DFT results

MS2 predicts that monoclinic tellurium tetrachloride (C2/c) has a cell volume (80 atoms) of 2703 Å³ and a volume per atom of 33.79 Å³.